DFT results

Ac2MnN4 (P21/m) by HSE06 hybrid DFT -> calculated least direct gap 1.17 eV
MnTiF6 (R-3) by r2SCAN+U -> calculated least direct gap 2.78 eV